Calculated properties

When LaTe3 in Cmcm is calculated with PBE+D3(BJ), the cell volume (Z = 4) is 498.1 Å³. We ran rev-vdW-DF2 on HgBr2 in P42/nmc and found that its cell volume (Z = 2) is 199.9 Å³ and its volume per atom is 33.32 Å³.